First-principles data

| Compound | Symmetry | Theory | Result |
|---|---|---|---|
| Rb2MgCdF6 | Fm-3m | r²SCAN | conventional cell volume 603.2 Å³; number of formula units Z 4 |
| Ho2NiAuSb2 | P-4m2 | GGA-PBEsol | conventional cell volume 134.0 Å³; number of formula units Z 1 |
| FrNbN2 | Fd-3m | PET-MAD-S 1.6 (machine-learned potential) | conventional cell volume (32 atoms) 716.8 Å³ |
| Ba2PbHfO6 | Fm-3m | MACE-MPA-0 (machine-learned potential) | conventional cell volume (40 atoms) 623.1 Å³ |